DFT results

Crystal	Symmetry	Method	Remark	Result
VMg₅O₆	C2/m	HSE06	other calculations of this phase find no net moment	magnetic moment 3.0 μB per formula unit
PtCoAs	F-43m	HSE06	another spin order may be lower	magnetic moment 1.46 μB/formula unit